DFT results

r2SCAN gives Y3Ir in No. 63 a DOS at EF with SOC of 0.94 per eV per atom and a cohesive energy with SOC of 5.21 eV per atom.
r2SCAN gives Ta2Nb2Mn in No. 139 a DOS at EF with SOC of 0.76 per eV per atom and a cohesive energy with SOC of 6.20 eV per atom.
r2SCAN gives TiMnCo2Ir2Al2 in No. 115 a DOS at EF with SOC of 0.17 per eV per atom and a cohesive energy with SOC of 5.40 eV per atom.
r2SCAN predicts that LaCeHgO2 in No. 107 has a DOS at EF with SOC of 0.43 per eV per atom.